DFT results

* fluorite-type silica (Fm-3m): PBEsol density 4.214 g/cm³, mean distance to the nearest neighbour 1.974 Å, lattice constant a 4.558 Å, shortest distance from Si to another atom 1.974 Å [observed: SiO2 (amorphous, fused quartz glass): density = 2.2 g/cm³ (293 K)]